PBE+D4 predicts that zinc-blende mercuric selenide has a cell volume V of 238.5 Å³ and a number of atoms in the cell of 8.
r2SCAN+rVV10 predicts that Ti3S4F [P1] has a cell volume V of 1215 Å³ and a number of formula units Z of 9.